According to r2SCAN meta-GGA, MgIn2PbCl6 [R3] has a lowest zone-centre optic mode frequency (negative when imaginary) of 16.88 cm-1, a direction-averaged optical dielectric constant of 3.819, a zero-frequency electronic refractive index (directional average) of 1.954 and an extraordinary minus ordinary refractive index of -0.043.
According to SevenNet-l3i5 (machine-learned potential), NbVW [I4mm] (on the lattice of VCrW) has a lowest zone-centre optic mode frequency (negative when imaginary) of 177.5 cm-1.
According to HSE06 hybrid DFT, Mo2Ge [P4/nmm] has a lowest zone-centre optic mode frequency (negative when imaginary) of 103.8 cm-1.
At the r2SCAN meta-GGA level, Tl3H2F [Immm] (at 1.5 GPa) shows a lowest zone-centre optic mode frequency (negative when imaginary) of -999.8 cm-1.
According to rVV10, PbCdSe2 [P3m1] has a lowest zone-centre optic mode frequency (negative when imaginary) of 15.39 cm-1.
According to DFT (PBEsol), Nb3Rh [Fm-3m] has a lowest zone-centre optic mode frequency (negative when imaginary) of 170.4 cm-1, an EPC constant λ of 0.369 and an electron mean free path (EMFP) at 300 K of 7.627 nm.
According to DFT (PBEsol), Mg9InGa2 [P4/mmm] has a lowest zone-centre optic mode frequency (negative when imaginary) of 60.43 cm-1.
According to MACE-MPA-0 (machine-learned potential), HfZrHg2 [P4mm] has a lowest zone-centre optic mode frequency (negative when imaginary) of 78.74 cm-1.
According to SevenNet-l3i5 (machine-learned potential), Zn3S2Se [Cmc21] has a lowest zone-centre optic mode frequency (negative when imaginary) of 64.54 cm-1.
At the DFT (PBEsol) level, WNb5 [C2/m] shows a lowest zone-centre optic mode frequency (negative when imaginary) of 133.3 cm-1.
At the DFT (PBEsol) level, MgGa2GeN4 [Pmm2] shows a lowest zone-centre optic mode frequency (negative when imaginary) of 137.9 cm-1.
At the DFT (PBEsol) level, TaW2Mo5 [I4/mmm] shows a lowest zone-centre optic mode frequency (negative when imaginary) of 122.6 cm-1.
According to r2SCAN meta-GGA, CaCdZn2S4 [Amm2] (+1.5% uniaxial strain along [100]) has a lowest zone-centre optic mode frequency (negative when imaginary) of 50.72 cm-1, a direction-averaged optical dielectric constant of 5.011 and a zero-frequency electronic refractive index (directional average) of 2.239.
At the SevenNet-l3i5 (machine-learned potential) level, UWN4 [P4/mmm] (+1% biaxial strain in the (001) plane) shows a lowest zone-centre optic mode frequency (negative when imaginary) of -219.2 cm-1.
According to DFT (PBEsol), vanadium digermanide [I4/mmm] has a lowest zone-centre optic mode frequency (negative when imaginary) of 173.5 cm-1.
At the DFT (PBEsol) level, Ca2SnSe2S [Imm2] shows a lowest zone-centre optic mode frequency (negative when imaginary) of 56.96 cm-1.
At the DFT-LDA level, NbNiSn [F-43m] (at 1.5 GPa) shows a lowest zone-centre optic mode frequency (negative when imaginary) of 202.9 cm-1.
At the r2SCAN+rVV10 level, SnZr3STe7 [P3m1] (-1.2% biaxial strain in the (0001) plane) shows a lowest zone-centre optic mode frequency (negative when imaginary) of 13.81 cm-1.
At the HSE06+D3 level, montroydite (mercuric oxide) [Pnma] shows a lowest zone-centre optic mode frequency (negative when imaginary) of 36.51 cm-1.
At the PET-OMat-S (machine-learned potential) level, V4Re5 [I4/mmm] shows a lowest zone-centre optic mode frequency (negative when imaginary) of 95.22 cm-1.
At the r2SCAN meta-GGA level, Sc3NiCu2 [Cmmm] (at 2 GPa) shows a lowest zone-centre optic mode frequency (negative when imaginary) of 47.63 cm-1.
At the HSE06 hybrid DFT level, InAl3N3P [Amm2] shows a lowest zone-centre optic mode frequency (negative when imaginary) of 64.63 cm-1.
At the PET-OMat-S (machine-learned potential) level, Ag3VTe4 [P-43m] (+1% biaxial strain in the (110) plane) shows a lowest zone-centre optic mode frequency (negative when imaginary) of 34.58 cm-1.
At the r2SCAN+D3(BJ) level, yttrium fluorosulfide [Pnma] (-2% biaxial strain in the (001) plane) shows a lowest zone-centre optic mode frequency (negative when imaginary) of 40.74 cm-1, a direction-averaged optical dielectric constant of 4.257 and a zero-frequency electronic refractive index (directional average) of 2.063.
At the PET-MAD-S 1.6 (machine-learned potential) level, KLaBaF6 [P-6] (on the lattice of KLaPbF6) shows a lowest zone-centre optic mode frequency (negative when imaginary) of 54.26 cm-1.
At the r2SCAN meta-GGA level, NaLaVO4 [P4/nmm] (-0.75% uniaxial strain along [001]) (remark: not the ground state) shows a lowest zone-centre optic mode frequency (negative when imaginary) of 68.04 cm-1.
At the DFT (PBEsol) level, In2GaAsBi2 [Imm2] (remark: metallic, and in good metals electrons carry most of the heat; the lattice part leaves out scattering by electrons, so may be too high) shows a lowest zone-centre optic mode frequency (negative when imaginary) of 23.89 cm-1, a mean κ_lat (T = 300 K) of 3.088 W m⁻¹ K⁻¹ and a κl,avg (300 K, no isotope scattering) of 3.091 W m⁻¹ K⁻¹.
According to SevenNet-0 (machine-learned potential), K2TaNb5O16 [P1] has a lowest zone-centre optic mode frequency (negative when imaginary) of 67.02 cm-1.
According to DFT (PBEsol), lithium peroxide [P-6m2] (+4.5% shear strain between [0001] and [11-20]) has a lowest zone-centre optic mode frequency (negative when imaginary) of 211.1 cm-1.
According to HSE06 hybrid DFT, Ti6TaSiC4 [P-6m2] has a lowest zone-centre optic mode frequency (negative when imaginary) of 36.14 cm-1.
According to AM05, rock-salt aluminum nitride (-3.6% biaxial strain in the (001) plane) has a lowest zone-centre optic mode frequency (negative when imaginary) of 317.5 cm-1, a direction-averaged optical dielectric constant of 5.032, a zero-frequency electronic refractive index (directional average) of 2.243 and an extraordinary minus ordinary refractive index of 0.073. In the lab, unstrained AlN (P63mc) shows an electronic permittivity of 4.6. In the lab, unstrained AlN (wurtzite, P63mc) shows a refractive index of 2.15 (300 K, infrared).
At the DFT (PBEsol) level, barium titanate [Amm2] (+0.75% shear strain between [001] and [010]) shows a lowest zone-centre optic mode frequency (negative when imaginary) of -68.80 cm-1, a direction-averaged optical dielectric constant of 6.054 and a zero-frequency electronic refractive index (directional average) of 2.461. Experiment gives unstrained BaTiO3 (P4mm) an electronic permittivity of 5.76 (approximate, square of visible refractive index 2.4). Experiment gives unstrained BaTiO3 (orthorhombic, Amm2) a refractive index of 2.395 (at 589 nm, least principal value).